crystal & symmetry & theory & remark & magnetic moment [μB/formula unit] \\
\hline
C2Nb2Ti & C2/c, #15 & PBEsol & - & 0.00 \\
FeNiPt2 & C2/m, #12 & WC & another spin order may be lower & 4.83 \\
Ti4Zn3Al & Pmmm & r²SCAN & - & 0.00 \\
Fe9LaSi4 & I4/mcm, #140 & r²SCAN & - & 21.69 \\
ZnZr & R-3m, #166 & r²SCAN & - & 0.19 \\
YCo5P3 & Pnma & r²SCAN & - & 0.00 \\
CrHfN3Zr & P3m1, #156 & HSEsol & - & 0.00 \\
Ba2La2Cu4O9 & Amm2 & r²SCAN & - & 0.00 \\
Mo5O12 & Ia-3d & r2SCAN+U & - & 0.00 \\
CoZn & Pmmn & vdW-DF-cx & another spin order may be lower & 1.20 \\
F6MoSr & P312, #149 & r²SCAN & - & 2.0 \\
La2O7Sn2 & Fd-3m, #227 & HSE06 & - & 0.00 \\